Q: What does r2SCAN meta-GGA give for C15 EuPd<sub>2</sub>?
A: The E<sub>form</sub> is -0.75 eV/atom.